Computed values

Formula; Space group; Functional; DMFT mass enhancement; Linear specific-heat coefficient γ (DMFT, per f.u.) [mJ/(mol K²)]; Maximum instantaneous local moment along a single axis (DMFT) [μB]; Maximum single-axis long-lived local moment of the paramagnetic phase from DMFT [μB]; PM-phase electronic gap within DMFT [eV]
dicalcium ruthenate (Ca2RuO4); #14; PBEsol+DMFT at 600 K, paramagnetic; 3.14; 34.5; 1.92; 1.37; 0.0